MoO3 on PdSe2 was studied in r2SCAN+rVV10 (remark: unreliable, as it has next to no gap), where its interlayer binding energy equals 11.8 meV Å⁻², its interlayer separation equals 2.87 Å and its interfacial dipole equals 1.31 eV.
K3Re2OBr10 [I422, No. 97] was studied in r2SCAN+rVV10, where its 4p orbital population per Br atom (occupied states) equals 5.4 and its occupied Br 4p band centre relative to the VBM equals -2.65 eV.
Ni3Pt [P6_3/mmc, No. 194] was studied in DFT-r2SCAN, where its enthalpy of formation equals -0.06 eV/atom.
Within r2SCAN+rVV10, Ti29.9Bi4.1O66 glass (remark: a learned potential made the glass) is found to have a mass per unit volume of 4.68 g/cc.
Within DFT-r2SCAN, IrPSe [P2_13, No. 198] is found to have a stiffness matrix element C11 of 409 GPa, a stiffness matrix element C12 of 76.2 GPa and a stiffness matrix element C44 of 103 GPa.
Ti3Nb2B6 [Cmmm] was studied in DFT-r2SCAN, where its rigidity modulus equals 212 GPa, its modulus of elasticity equals 495 GPa, its Poisson's ratio σ equals 0.17, its theoretical density equals 5.76 g/cc, its bulk modulus equals 248 GPa and its universal anisotropy factor A_U equals 0.11.
Ruthenium-99 Mössbauer spectra of Nb2FeRu5B2 [P4/mbm, No. 127] was studied in DFT-r2SCAN, where its mean isomer shift δ with respect to metallic ruthenium equals -0.12 mm/s.
Within r2SCAN+rVV10 with HSE06 band edges, the rhombohedral KYS2 (10-14)/rhombohedral KHoS2 (10-14) interface (remark: 4f levels left out) is found to have a band offset VBM(KYS2) − VBM(KHoS2) of -0.128 eV and a band offset CBM(KYS2) − CBM(KHoS2) of -0.0561 eV.
MgFeVMo3O14 [P21] was studied in r2SCAN+U, where its m_e* equals 16.00 m₀.
Within DFT-r2SCAN, CaAu4Sn12 [Im-3] is found to have a total magnetic moment per atom of 0.00 Bohr magnetons per atom.
A neutral V_{Pt} center in Pt [Fm-3m, No. 225] (Pt-rich) was studied in DFT-r2SCAN, where its defect formation energy without geometry optimisation equals 0.96 eV and its change in net magnetisation equals 0.0 Bohr magnetons.
Ti2PbC MAX phase was studied in DFT-r2SCAN, where its average volume of titanium atoms by Bader partitioning equals 10.2 Å³, its average volume of lead atoms by Bader partitioning equals 27.6 Å³ and its average volume of carbon atoms by Bader partitioning equals 14.4 Å³.
Within DFT-r2SCAN, Y2Ni2Ga [Immm, No. 71] (+1.5% biaxial strain in the (001) plane) (remark: without LO-TO splitting) is found to have a highest phonon wavenumber at q = 0 (without LO–TO splitting) of 185 1/cm.
wurtzite BAs [P6_3mc, No. 186] was studied in DFT-r2SCAN, where its piezoelectric stress coefficient e_33 maximized over crystal orientation equals 0.36 C/m2, its largest longitudinal piezoelectric charge coefficient equals 1.0 pC/N, its max. piezo charge constant d (shear mode) equals 1.3 pC/N, its hydrostatic charge coefficient d_h (absolute value) equals 0.0 pC/N, its maximum longitudinal g coefficient equals 11.3 mV m/N and its (k_t²)_max equals 0.4 %.
Y4RuAg [F-43m, No. 216] was studied in DFT-r2SCAN, where its rigidity modulus equals 18.6 GPa, its modulus of elasticity equals 50.6 GPa, its Poisson's ratio σ equals 0.36, its theoretical density equals 6.09 g/cc, its bulk modulus equals 59.5 GPa and its universal anisotropy factor A_U equals 0.04.
RuCoCuAl [P4mm] was studied in PBEsol+SOC, where its total magnetic moment per atom equals 0.39 Bohr magnetons per atom.